Calculated properties

Compound  Symmetry  Functional  Result
Fe3NiAs4  Pm  r2SCAN, harmonic  upper limit of the r2SCAN phonon spectrum 303 1/cm; ω_min at cell-doubling q-points (r2SCAN, negative if imaginary) 78 1/cm; ω_upper/ω_lower of the lowest phonon gap (r2SCAN, 1 if none) 1; CV per unit volume at 298 K (r²SCAN, harmonic) 2.738 MJ/(m³·K)
Pt8In2P  No. 123  r2SCAN, harmonic  upper limit of the r2SCAN phonon spectrum 324 1/cm; ω_min at cell-doubling q-points (r2SCAN, negative if imaginary) 23 1/cm; ω_upper/ω_lower of the lowest phonon gap (r2SCAN, 1 if none) 1.39; single-axis r.m.s. atomic displacement √⟨u²⟩ of Pt at T = 0 K (r2SCAN meta-GGA) 0.03077 Å; platinum mean force constant ⟨F⟩ calculated with r2SCAN 154 N/m; single-axis r.m.s. atomic displacement √⟨u²⟩ of Pt at T = 298 K (r2SCAN meta-GGA) 0.075 Å
Zr5C4N  No. 166  r2SCAN, harmonic  upper limit of the r2SCAN phonon spectrum 673 1/cm; ω_min at cell-doubling q-points (r2SCAN, negative if imaginary) 59 1/cm; first phonon bandgap edge ratio f_upper/f_lower from r2SCAN (1 when no gap exists) 1.079